r2SCAN meta-GGA predicts that IrPtCo₆Si₄ (space group Pm, No. 6) (remark: another spin order may be lower) has a net magnetic moment of 4.68 μB per formula unit. vdW-DF3-opt2 predicts that Bi3IrS6 (space group R3) has a net magnetic moment of 0.00 μB per formula unit. DFT (PBEsol) predicts that Nb₅CoZn₄ (space group P4/mmm, No. 123) (remark: doubtful) has a net magnetic moment of 0.28 μB per formula unit. PBE+U gives Mn₁₁NiO₁₆ (space group P2, No. 3) (remark: another spin order may be lower) a net magnetic moment of 3.00 μB per formula unit. r2SCAN meta-GGA gives ZnH4As2O8 (space group Fdd2) a net magnetic moment of 0.00 μB per formula unit. r2SCAN meta-GGA predicts that VPdPt6 (space group P4/mmm) has a net magnetic moment of 0.00 μB per formula unit. HSE06 hybrid DFT predicts that Cu₃Mg₂SbO₆ (space group R3̄c, No. 167) has a net magnetic moment of 0.00 μB per formula unit. DFT-LDA predicts that CoPtCu₅ (space group Cm, No. 8) (remark: another spin order may be lower) has a net magnetic moment of 1.44 μB per formula unit. r2SCAN meta-GGA gives CaBr₂F₈ (space group P4/mcc, No. 124) a net magnetic moment of 0.00 μB per formula unit. r2SCAN meta-GGA predicts that ScZr2N3 (space group P4/nmm) has a net magnetic moment of 0.00 μB per formula unit. r2SCAN+rVV10 predicts that GaAlSb₂ (space group R3m, No. 160) has a net magnetic moment of 0.00 μB per formula unit. DFT (PBE) gives LiCuS (space group F4̄3m, No. 216) a net magnetic moment of 0.00 μB per formula unit.